Simulation summary

When monoclinic HfTa4Fe [C2/m] is calculated with PBEsol+DMFT, the electronic heat capacity coefficient γ is 17.268 mJ/(mol K²).
We ran PBEsol+DMFT on trigonal V5S2Se4Te4 [P3m1] and found that its electronic heat capacity coefficient γ is 71.46 mJ/(mol K²).
When Sc2MnFeCGe2 [Cm] is calculated with PBEsol+DMFT, the electronic heat capacity coefficient γ is 23.009 mJ/(mol K²).
We ran PBEsol+DMFT on monoclinic VCo3Pd2 [C2/m] (on the lattice of VCo3Ni2) and found that its electronic heat capacity coefficient γ is 25.842 mJ/(mol K²).
When Sr2Rh3Zn [R-3m] (on the lattice of La2Rh3Zn) is calculated with PBEsol+DMFT, the electronic heat capacity coefficient γ is 7.542 mJ/(mol K²).
When tetragonal Ba3Ni2O6 [I4/mmm] is calculated with PBEsol+DMFT, the electronic heat capacity coefficient γ is 61.53 mJ/(mol K²).
When tetragonal TaNbAu [P4/nmm] (on the lattice of TaNbPd) is calculated with PBEsol+DMFT, the electronic heat capacity coefficient γ is 4.998 mJ/(mol K²).
We ran PBEsol+DMFT on monoclinic NbIr2 [C2/m] and found that its electronic heat capacity coefficient γ is 6.804 mJ/(mol K²).